DFT results

Ag3HfF7 (Cm), holes; r2SCAN+SOC (remark: The holes are so heavy that they may hop rather than move in bands, which the calculation assumes); Seebeck coefficient at 900 K (doping 1e+18 per cm³): 872 μV/K; Seebeck coefficient at 900 K (doping 1e+19 per cm³): 674 μV/K; Seebeck coefficient at 900 K (doping 1e+20 per cm³): 476 μV/K; Seebeck coefficient at 900 K (doping 1e+21 per cm³): 276 μV/K
LaCO (C2/m), hole-type charge carriers; HSE06+SOC; Seebeck coefficient at 900 K (doping 1e+18 per cm³): 793 μV/K; Seebeck coefficient at 900 K (doping 1e+19 per cm³): 594 μV/K; Seebeck coefficient at 900 K (doping 1e+20 per cm³): 397 μV/K; Seebeck coefficient at 900 K (doping 1e+21 per cm³): 208 μV/K
BaMgGe (barium magnesium germanide) (P4/nmm), hole-type charge carriers; r2SCAN+SOC (remark: The undoped crystal's own electrons and holes change the coefficient by 10 μV/K or more up to 10²⁰ per cm³ at 300 K, up to 10²⁰ at 600 K and up to 10²¹ at 900 K, and the second set's often at heavier doping and lower temperature too. Those values hang on the overlap, and on giving electrons and holes the same relaxation time. r2SCAN can close a real gap. HSE06 gives these bands no gap); Seebeck coefficient at 900 K (doping 1e+18 per cm³): 29 μV/K; Seebeck coefficient at 900 K (doping 1e+19 per cm³): 29 μV/K; Seebeck coefficient at 900 K (doping 1e+20 per cm³): 37 μV/K; Seebeck coefficient at 900 K (doping 1e+21 per cm³): 47 μV/K
ordered Sn0.25Ge0.75Te (Pmn21), hole-type charge carriers; r2SCAN+SOC (remark: The undoped crystal's own electrons and holes change the coefficient by 10 μV/K or more up to 10¹⁸ per cm³ at 600 K and up to 10¹⁹ at 900 K, and the second set's often at heavier doping and lower temperature too. Those values hang on the gap, and on giving electrons and holes the same relaxation time. r2SCAN usually makes a gap too narrow. HSE06 gives these bands a gap of 0.64 eV); Seebeck coefficient at 900 K (doping 1e+18 per cm³): 155 μV/K; Seebeck coefficient at 900 K (doping 1e+19 per cm³): 307 μV/K; Seebeck coefficient at 900 K (doping 1e+20 per cm³): 264 μV/K; Seebeck coefficient at 900 K (doping 1e+21 per cm³): 106 μV/K